Crystal & Space group & Theory & Cell volume V [Å³] & Number of formula units Z & Volume per atom [Å³] \\
\hline
tetragonal ZnIn$_2$GeP$_4$ & I$\bar{4}$2m & DFT-PBEsol & 358.6 & 2 & 22.41 \\